{"compound": "Au2Al3Si5", "space_group": "Cmcm", "method": "r2SCAN meta-GGA", "crystal density [g/cm³]": 5.24, "energy above the convex hull of competing phases [meV/atom]": 85, "cohesive energy [eV/atom]": 4.24, "density of states at the Fermi level [per eV per atom]": 0.19}
{"compound": "Sr8Ni4O15", "space_group": "Pmmm", "method": "r2SCAN+U", "crystal density [g/cm³]": 5.45, "energy above the convex hull of competing phases [meV/atom]": 27, "density of states at the Fermi level [per eV per atom]": 0.31}
{"compound": "tetrarooseveltite (bismuth(III) arsenate)", "method": "r2SCAN+rVV10", "crystal density [g/cm³]": 7.68, "energy above the convex hull of competing phases [meV/atom]": -147, "cohesive energy [eV/atom]": 4.33, "experiment": "density 7.64 g/cm³ (tetrarooseveltite, scheelite type, from X-ray cell)"}
{"compound": "orthorhombic Sc2O3 (scandium(III) oxide)", "space_group": "Pnma", "system": "NM calculation", "method": "r2SCAN meta-GGA", "crystal density [g/cm³]": 4.05, "cohesive energy [eV/atom]": 7.10, "experiment": "Sc2O3 (Ia-3): density 3.86 g/cm³ (calculated theoretical (pore-free) density), cohesive energy 7.07 eV per atom (heats of formation)"}
{"compound": "tetragonal Ca5Ge3", "space_group": "I4/mcm", "method": "r2SCAN meta-GGA", "crystal density [g/cm³]": 3.18, "energy above the convex hull of competing phases [meV/atom]": 2, "cohesive energy [eV/atom]": 3.49, "density of states at the Fermi level [per eV per atom]": 0.21, "experiment": "density 3.16 g/cm³ (Cr5B3 type, single crystal, X-ray density)"}
{"compound": "orthorhombic Sc37Si30S7", "space_group": "Cmm2", "method": "r2SCAN meta-GGA", "crystal density [g/cm³]": 3.25, "energy above the convex hull of competing phases [meV/atom]": 44, "cohesive energy [eV/atom]": 5.25, "density of states at the Fermi level [per eV per atom]": 0.49}
{"compound": "a-P–Te–Se (13 at.% P, 65 at.% Te and 22 at.% Se)", "method": "r2SCAN+rVV10", "remark": "a learned potential made the glass", "mass per unit volume [g/cm³]": 5.173, "tensile modulus [GPa]": 18.953, "average atomic coordination": 2.292, "mean nearest-neighbour bond distance [Å]": 2.644, "ΔEf [eV/atom]": 0.108}
{"compound": "Hg3Zn5S6Se2", "space_group": "P3m1", "method": "r2SCAN meta-GGA", "crystal density [g/cm³]": 5.864, "mean nearest-neighbour distance [Å]": 2.408, "lattice parameter a [Å]": 3.971, "c lattice constant [Å]": 26.53, "average nearest-neighbor distance at the 4-coordinate Hg site [Å]": 2.563}
{"compound": "eriochalcite (CuCl2·2H2O)", "method": "r2SCAN+rVV10", "crystal density [g/cm³]": 2.65, "experiment": "density 2.51 g/cm³ (eriochalcite, orthorhombic)"}
{"compound": "triclinic Nb16CoRu8B16", "space_group": "P1", "system": "NM calculation", "method": "r2SCAN meta-GGA", "crystal density [g/cm³]": 8.58, "cohesive energy [eV/atom]": 6.83, "density of states at the Fermi level [per eV per atom]": 0.515}
{"compound": "rhombohedral Dy4Ti3SnO14", "space_group": "R-3m", "method": "r2SCAN meta-GGA", "crystal density [g/cm³]": 7.18, "energy above the convex hull of competing phases [meV/atom]": 14}
{"compound": "monoclinic HgZn2STeSe", "space_group": "Cm", "method": "DFT (PBEsol)", "crystal density [g/cm³]": 6.294, "mean nearest-neighbour distance [Å]": 2.453, "lattice parameter a [Å]": 21.66, "b-axis lattice constant [Å]": 4.129, "c lattice constant [Å]": 7.105, "angle β between the conventional lattice vectors a and c [deg]": 108.8}
{"compound": "hexagonal Sr2Th3Sn3C", "space_group": "P63/mcm", "method": "r2SCAN meta-GGA", "crystal density [g/cm³]": 7.87, "energy above the convex hull of competing phases [meV/atom]": 24, "cohesive energy [eV/atom]": 4.97, "density of states at the Fermi level [per eV per atom]": 0.11}
{"compound": "HfSiSe", "space_group": "P4/nmm", "method": "r2SCAN meta-GGA", "crystal density [g/cm³]": 8.23, "energy above the convex hull of competing phases [meV/atom]": -38, "cohesive energy [eV/atom]": 5.65, "density of states at the Fermi level [per eV per atom]": 0.16, "experiment": "density 8.65 g/cm³ (tetragonal, X-ray density)"}
{"compound": "triclinic Cs2K2AgAuSb2", "space_group": "P-1", "method": "r2SCAN meta-GGA", "crystal density [g/cm³]": 4.900, "mean nearest-neighbour distance [Å]": 3.180, "lattice parameter a [Å]": 6.418, "b-axis lattice constant [Å]": 6.563, "c lattice constant [Å]": 7.557, "average nearest-neighbor distance around Ag (CN = 2) [Å]": 2.690}
{"compound": "cubic In2Ru2O7", "space_group": "Fd-3m", "method": "r2SCAN meta-GGA", "crystal density [g/cm³]": 7.25, "energy above the convex hull of competing phases [meV/atom]": 49, "cohesive energy [eV/atom]": 4.83}
{"compound": "Al2NbW5", "space_group": "Cmmm", "method": "r2SCAN meta-GGA", "crystal density [g/cm³]": 13.95, "mean nearest-neighbour distance [Å]": 2.716, "lattice parameter a [Å]": 6.615, "b-axis lattice constant [Å]": 13.01, "c lattice constant [Å]": 5.898, "average nearest-neighbor distance at the 8-coordinate Al site [Å]": 2.730}
{"compound": "MoTe", "space_group": "P63/m", "method": "r2SCAN meta-GGA", "crystal density [g/cm³]": 6.37, "energy above the convex hull of competing phases [meV/atom]": -12, "cohesive energy [eV/atom]": 4.23}
{"compound": "rhombohedral Tl8TiO6", "space_group": "R-3", "method": "r2SCAN+rVV10", "crystal density [g/cm³]": 9.38, "energy above the convex hull of competing phases [meV/atom]": 50, "cohesive energy [eV/atom]": 3.92}
{"compound": "hexagonal ordered BaAgAs0.5P0.5", "space_group": "P-6m2", "method": "r2SCAN meta-GGA", "crystal density [g/cm³]": 6.107, "mean nearest-neighbour distance [Å]": 2.906, "lattice parameter a [Å]": 4.568, "c lattice constant [Å]": 8.973, "average nearest-neighbor distance at the 3-coordinate P site [Å]": 2.637}
{"compound": "La3AuN3", "space_group": "P4/mmm", "method": "r2SCAN meta-GGA", "crystal density [g/cm³]": 8.425, "mean nearest-neighbour distance [Å]": 2.344, "lattice parameter a [Å]": 3.767, "c lattice constant [Å]": 9.107, "average nearest-neighbor distance at the 2-coordinate Au site [Å]": 2.093}
{"compound": "α-LiMgP", "method": "r2SCAN meta-GGA", "crystal density [g/cm³]": 1.92, "energy above the convex hull of competing phases [meV/atom]": -89, "cohesive energy [eV/atom]": 3.13}
{"compound": "a-HfYTiOx (Hf:Y:Ti = 80:11:9)", "method": "r2SCAN+rVV10", "remark": "a learned potential made the glass", "volumetric mass density [g/cm³]": 8.55}
{"compound": "a-Al0.29Ti0.27Zr0.25La0.19Ox", "method": "r2SCAN+rVV10", "remark": "a learned potential made the glass", "volumetric mass density [g/cm³]": 4.75}